{"formula": "low clinoenstatite MgSiO3", "case": "Mg vacancy (V_{Mg}), site 4e at 0.24 0.01 0.46, in the growth that favours it most", "xc": "r2SCAN with HSE06 band edges", "formation energy with the Fermi level at midgap [eV]": 1.32}
{"formula": "monoclinic LaSbS2Br2", "sg": "P21/c", "case": "La antisite on the Sb site (La_{Sb}), site 4e at 0.23 0.05 0.96, in the growth that favours it most", "xc": "r2SCAN+rVV10 with HSE06 band edges", "remark": "further charges may be stable", "formation energy with the Fermi level at midgap [eV]": 0.34}
{"formula": "monoclinic Ag4HgGe2S7", "sg": "Cc", "case": "N dopant on a S site (N_{S}), site 4a at 0.24 0.17 0.86, in the growth that favours it most", "xc": "r2SCAN with HSE06 band edges", "formation energy with the Fermi level at midgap [eV]": 2.32}
{"formula": "orthorhombic CaAg2SiSe4", "sg": "I222", "case": "Sr dopant on an Ag site (Sr_{Ag}), in the growth that favours it most", "xc": "r2SCAN+rVV10 with HSE06 band edges", "remark": "further charges may be stable", "formation energy with the Fermi level at midgap [eV]": 1.15}
{"formula": "triclinic TeSe", "sg": "P1", "case": "As dopant on a Se site (As_{Se}), site 1a at 0.73 0.77 0.84, in the growth that favours it most", "xc": "r2SCAN+rVV10 with HSE06 band edges", "remark": "further charges may be stable", "formation energy with the Fermi level at midgap [eV]": 0.39}
{"formula": "β-V2O5", "case": "interstitial H atom (H_{i}), in equilibrium with the phases into which the crystal would decompose", "xc": "r2SCAN+rVV10 with HSE06 band edges", "remark": "further charges may be stable", "formation energy with the Fermi level at midgap [eV]": -0.61}
{"formula": "tetragonal Cu2S", "sg": "P43212", "case": "Mg dopant on a Cu site (Mg_{Cu}), in the growth that favours it most", "xc": "r2SCAN with HSE06 band edges", "formation energy with the Fermi level at midgap [eV]": 1.40}
{"formula": "ZnGeAsP", "sg": "Cc", "case": "interstitial H, in the growth that favours it most", "xc": "r2SCAN with HSE06 band edges", "formation energy with the Fermi level at midgap [eV]": 1.87}
{"formula": "cubic Li2MgSi", "sg": "P-43m", "case": "interstitial H atom (H_{i}), in the growth that favours it most", "xc": "r2SCAN with HSE06 band edges", "formation energy with the Fermi level at midgap [eV]": 1.31}
{"formula": "orthorhombic Te2SeO7", "sg": "Pmn21", "case": "native Te interstitial (Te_{i}), in equilibrium with the phases into which the crystal would decompose", "xc": "r2SCAN+rVV10 with HSE06 band edges", "remark": "further charges may be stable", "formation energy with the Fermi level at midgap [eV]": 3.30}
{"formula": "tetragonal Ag5(PO4)Se", "sg": "P4/nmm", "case": "Se antisite on the O site (Se_{O}), in the growth that favours it most", "xc": "r2SCAN with HSE06 band edges", "formation energy with the Fermi level at midgap [eV]": 1.69}
{"formula": "rhombohedral MoS2", "case": "O dopant on a S site (O_{S}), site 3a at 0 0 0.25, in the growth that favours it most", "xc": "r2SCAN+rVV10 with HSE06 band edges", "formation energy with the Fermi level at midgap [eV]": 0.47}
{"formula": "KInBr4", "sg": "Pnna", "case": "Sn on In's site, in the growth that favours it most", "xc": "r2SCAN+rVV10 with HSE06 band edges", "formation energy with the Fermi level at midgap [eV]": 0.95}
{"formula": "B-type Dy2O3", "case": "interstitial Li atom (Li_{i}), in the growth that favours it most", "xc": "r2SCAN with HSE06 band edges", "remark": "further charges may be stable", "formation energy with the Fermi level at midgap [eV]": -0.49}
{"formula": "trirutile Bi2MgO6", "case": "interstitial H atom (H_{i}), in equilibrium with the phases into which the crystal would decompose", "xc": "r2SCAN with HSE06 band edges", "remark": "Its formation energy is below zero at every Fermi level, so either the crystal takes up this defect in bulk, or a competing phase that would limit it isn't listed", "formation energy with the Fermi level at midgap [eV]": -0.81}
{"formula": "monoclinic Ag2HgGeTeSe3", "sg": "Cm", "case": "Te vacancy (V_{Te}), in the growth that favours it most", "xc": "r2SCAN+rVV10 with HSE06 band edges", "remark": "further charges may be stable", "formation energy with the Fermi level at midgap [eV]": 1.22}
{"formula": "triclinic C15H18N2O2S", "sg": "P-1", "case": "C vacancy (V_{C}), site 2i at 0.37 0.86 0.6, in equilibrium with the phases into which the crystal would decompose", "xc": "r2SCAN+rVV10 with HSE06 band edges", "formation energy with the Fermi level at midgap [eV]": 0.22}
{"formula": "trigonal Li2Pt(IO3)6", "sg": "P3", "case": "Zn dopant on a Li site (Zn_{Li}), site 1a at 0 0 0, in equilibrium with the phases into which the crystal would decompose", "xc": "r2SCAN with HSE06 band edges", "formation energy with the Fermi level at midgap [eV]": 0.43}
{"formula": "stannite-type Ag2ZnSnS4", "case": "Ag antisite on the Zn site (Ag_{Zn}), in the growth that favours it most", "xc": "r2SCAN with HSE06 band edges", "remark": "further charges may be stable", "formation energy with the Fermi level at midgap [eV]": 0.22}
{"formula": "trigonal CdZnSe2", "sg": "P3m1", "case": "native Se interstitial (Se_{i}), in the growth that favours it most", "xc": "r2SCAN+rVV10 with HSE06 band edges", "formation energy with the Fermi level at midgap [eV]": 1.31}
{"formula": "alpha-quartz SiO2", "sg": "P3221", "case": "interstitial O, in the growth that favours it most", "xc": "r2SCAN with HSE06 band edges", "formation energy with the Fermi level at midgap [eV]": 3.34}
{"formula": "trigonal WMoS4", "sg": "P-3m1", "case": "N dopant on a S site (N_{S}), site 2d at 1/3 2/3 0.94, in the growth that favours it most", "xc": "r2SCAN+rVV10 with HSE06 band edges", "formation energy with the Fermi level at midgap [eV]": 1.26}
{"formula": "tetragonal MgCdTe2", "sg": "P-4m2", "case": "Pr dopant on a Cd site (Pr_{Cd}), in the growth that favours it most", "xc": "r2SCAN+rVV10 with HSE06 band edges", "remark": "further charges may be stable", "formation energy with the Fermi level at midgap [eV]": 1.22}
{"formula": "monoclinic CsKZrS3", "sg": "C2/c", "case": "Ba dopant on a K site (Ba_{K}), in the growth that favours it most", "xc": "r2SCAN+rVV10 with HSE06 band edges", "remark": "further charges may be stable", "formation energy with the Fermi level at midgap [eV]": -0.11}
{"formula": "triclinic C14H11LiO4", "sg": "P-1", "case": "N dopant on an O site (N_{O}), site 2i at 0.47 0.93 0.12, in equilibrium with the phases into which the crystal would decompose", "xc": "r2SCAN+rVV10 with HSE06 band edges", "formation energy with the Fermi level at midgap [eV]": 2.61}
{"formula": "B-Ta2O5", "case": "Ce dopant on a Ta site (Ce_{Ta}), in the growth that favours it most", "xc": "r2SCAN with HSE06 band edges", "formation energy with the Fermi level at midgap [eV]": 1.54}
{"formula": "triclinic FeSi4As4", "sg": "P1", "case": "S dopant on an As site (S_{As}), site 1a at 0.16 0.02 0.31, in the growth that favours it most", "xc": "r2SCAN with HSE06 band edges", "formation energy with the Fermi level at midgap [eV]": 0.67}
{"formula": "monoclinic Sr2VN3", "sg": "C2/c", "case": "Sr vacancy (Vac_{Sr}), site 8f at 0.25 0.2 0.85, in the growth that favours it most", "xc": "r2SCAN with HSE06 band edges", "formation energy with the Fermi level at midgap [eV]": 2.64}
{"formula": "skutterudite CeFe4P12", "case": "P vacancy (V_{P}), in the growth that favours it most", "xc": "r2SCAN with HSE06 band edges", "formation energy with the Fermi level at midgap [eV]": 3.32}
{"formula": "tetragonal Ag2AlBS4", "sg": "I-4", "case": "Al vacancy (V_{Al}), in the growth that favours it most", "xc": "r2SCAN with HSE06 band edges", "formation energy with the Fermi level at midgap [eV]": 1.04}
{"formula": "monoclinic SbAs3Se6", "sg": "P21/m", "case": "native Se interstitial (Se_{i}), in the growth that favours it most", "xc": "r2SCAN+rVV10 with HSE06 band edges", "formation energy with the Fermi level at midgap [eV]": 1.46}
{"formula": "Rb2Pd3Se4", "sg": "Fddd", "case": "Sr on Rb's site, in the growth that favours it most", "xc": "r2SCAN+rVV10 with HSE06 band edges", "remark": "further charges may be stable", "formation energy with the Fermi level at midgap [eV]": 1.25}